First-principles data

Calculations on B4C (Cm) with r2SCAN yield an orientation-averaged linear expansion coefficient α(300 K) of 2.3 ×10⁻⁶ K⁻¹, an average linear CTE (300–1000 K) of 4.8 ×10⁻⁶ K⁻¹, a direction-averaged linear thermal expansivity at 300 K from a full quasi-harmonic calculation of 2.3 ×10⁻⁶ K⁻¹, a Gruneisen constant at 300 K of 0.69, a thermal pressure slope α_V·K_T at 300 K of 1.6 MPa/K and a zero-point lattice expansion ΔV/V of 1.20 % of volume. Measurements on B4C (R-3m) find a linear thermal expansion coefficient of 4.5 10⁻⁶/K (mean value).
Calculations on orthorhombic perovskite CaVO3 with r2SCAN+U yield an orientation-averaged linear expansion coefficient α(300 K) of 8.0 ×10⁻⁶ K⁻¹, an average linear CTE (300–1000 K) of 9.1 ×10⁻⁶ K⁻¹, a direction-averaged linear thermal expansivity at 300 K from a full quasi-harmonic calculation of 8.3 ×10⁻⁶ K⁻¹, a Gruneisen constant at 300 K of 1.44, a thermal pressure slope α_V·K_T at 300 K of 4.3 MPa/K and a zero-point lattice expansion ΔV/V of 0.65 % of volume.
With r2SCAN, we obtain for orthorhombic Mg3V2O8 (Cmce, no. 64) an orientation-averaged linear expansion coefficient α(300 K) of 8.2 ×10⁻⁶ K⁻¹, an average linear CTE (300–1000 K) of 10.0 ×10⁻⁶ K⁻¹, a direction-averaged linear thermal expansivity at 300 K from a full quasi-harmonic calculation of 8.5 ×10⁻⁶ K⁻¹, a Gruneisen constant at 300 K of 1.08, a thermal pressure slope α_V·K_T at 300 K of 2.9 MPa/K and a zero-point lattice expansion ΔV/V of 0.93 % of volume.
With r2SCAN+rVV10, we obtain for hexagonal LaAuSb (P63/mmc, no. 194) an orientation-averaged linear expansion coefficient α(300 K) of 12.8 ×10⁻⁶ K⁻¹, an average linear CTE (300–1000 K) of 13.0 ×10⁻⁶ K⁻¹, a direction-averaged linear thermal expansivity at 300 K from a full quasi-harmonic calculation of 13.9 ×10⁻⁶ K⁻¹, a Gruneisen constant at 300 K of 1.81, a thermal pressure slope α_V·K_T at 300 K of 2.7 MPa/K and a zero-point lattice expansion ΔV/V of 0.28 % of volume.
Calculations on rhombohedral Zr3O (R32, no. 155) with r2SCAN yield an orientation-averaged linear expansion coefficient α(300 K) of 7.1 ×10⁻⁶ K⁻¹, an average linear CTE (300–1000 K) of 8.0 ×10⁻⁶ K⁻¹, a direction-averaged linear thermal expansivity at 300 K from a full quasi-harmonic calculation of 7.3 ×10⁻⁶ K⁻¹, an electronic contribution to the CTE of 0.1 ×10⁻⁶ K⁻¹, a Gruneisen constant at 300 K of 1.42 and a thermal pressure slope α_V·K_T at 300 K of 2.9 MPa/K.
With r2SCAN, we obtain for V3S (P42/nbc) an orientation-averaged linear expansion coefficient α(300 K) of 8.2 ×10⁻⁶ K⁻¹, an average linear CTE (300–1000 K) of 9.2 ×10⁻⁶ K⁻¹, a direction-averaged linear thermal expansivity at 300 K from a full quasi-harmonic calculation of 8.5 ×10⁻⁶ K⁻¹, an electronic contribution to the CTE of 0.1 ×10⁻⁶ K⁻¹, a Gruneisen constant at 300 K of 1.74 and a thermal pressure slope α_V·K_T at 300 K of 5.1 MPa/K.
With r2SCAN, we obtain for rock-salt HfC (Fm-3m) an orientation-averaged linear expansion coefficient α(300 K) of 5.6 ×10⁻⁶ K⁻¹, an average linear CTE (300–1000 K) of 6.6 ×10⁻⁶ K⁻¹, a direction-averaged linear thermal expansivity at 300 K from a full quasi-harmonic calculation of 5.7 ×10⁻⁶ K⁻¹, a Gruneisen constant at 300 K of 1.61, a thermal pressure slope α_V·K_T at 300 K of 4.0 MPa/K and a zero-point lattice expansion ΔV/V of 0.52 % of volume. As measured, HfC (Fm-3m) has a linear thermal expansion coefficient of 6.6 10⁻⁶/K (mean).
With r2SCAN, we obtain for cubic TiRh3 (Pm-3m, no. 221) an orientation-averaged linear expansion coefficient α(300 K) of 8.9 ×10⁻⁶ K⁻¹, an average linear CTE (300–1000 K) of 9.4 ×10⁻⁶ K⁻¹, a direction-averaged linear thermal expansivity at 300 K from a full quasi-harmonic calculation of 9.4 ×10⁻⁶ K⁻¹, an electronic contribution to the CTE of 0.1 ×10⁻⁶ K⁻¹, a Gruneisen constant at 300 K of 2.31 and a thermal pressure slope α_V·K_T at 300 K of 6.6 MPa/K.
With r2SCAN, we obtain for tetragonal BaZn2Si2 (I4/mmm, no. 139) an orientation-averaged linear expansion coefficient α(300 K) of 15.4 ×10⁻⁶ K⁻¹, a direction-averaged linear thermal expansivity at 300 K from a full quasi-harmonic calculation of 16.7 ×10⁻⁶ K⁻¹, a Gruneisen constant at 300 K of 1.60, a thermal pressure slope α_V·K_T at 300 K of 3.0 MPa/K, a zero-point lattice expansion ΔV/V of 0.59 % of volume and a mean atomic volume V_at (T = 300 K) of 20.76 Å³/atom.
Calculations on trigonal BaRu2O6 (P-31m, no. 162) with r2SCAN yield an orientation-averaged linear expansion coefficient α(300 K) of 4.1 ×10⁻⁶ K⁻¹, an average linear CTE (300–1000 K) of 5.2 ×10⁻⁶ K⁻¹, a direction-averaged linear thermal expansivity at 300 K from a full quasi-harmonic calculation of 4.2 ×10⁻⁶ K⁻¹, a Gruneisen constant at 300 K of 0.52, a thermal pressure slope α_V·K_T at 300 K of 1.1 MPa/K and a zero-point lattice expansion ΔV/V of 0.49 % of volume.
Calculations on hexagonal VS (P63/mmc, no. 194) with r2SCAN yield an orientation-averaged linear expansion coefficient α(300 K) of 10.1 ×10⁻⁶ K⁻¹, an average linear CTE (300–1000 K) of 11.1 ×10⁻⁶ K⁻¹, a direction-averaged linear thermal expansivity at 300 K from a full quasi-harmonic calculation of 10.5 ×10⁻⁶ K⁻¹, a Gruneisen constant at 300 K of 1.22, a thermal pressure slope α_V·K_T at 300 K of 2.8 MPa/K and a zero-point lattice expansion ΔV/V of 0.65 % of volume.
Calculations on monoclinic ordered In0.25Ga0.75N (Cm, no. 8) with r2SCAN yield an orientation-averaged linear expansion coefficient α(300 K) of 4.0 ×10⁻⁶ K⁻¹, an average linear CTE (300–1000 K) of 5.5 ×10⁻⁶ K⁻¹, a direction-averaged linear thermal expansivity at 300 K from a full quasi-harmonic calculation of 4.1 ×10⁻⁶ K⁻¹, a Gruneisen constant at 300 K of 0.85, a thermal pressure slope α_V·K_T at 300 K of 2.1 MPa/K and a zero-point lattice expansion ΔV/V of 0.67 % of volume.
With r2SCAN, we obtain for trigonal ordered Ge0.5Si0.5O2 (P3121, no. 152) an orientation-averaged linear expansion coefficient α(300 K) of 7.8 ×10⁻⁶ K⁻¹, an average linear CTE (300–1000 K) of 9.5 ×10⁻⁶ K⁻¹, a direction-averaged linear thermal expansivity at 300 K from a full quasi-harmonic calculation of 8.0 ×10⁻⁶ K⁻¹, a Gruneisen constant at 300 K of 0.48, a thermal pressure slope α_V·K_T at 300 K of 0.97 MPa/K and a zero-point lattice expansion ΔV/V of 0.82 % of volume.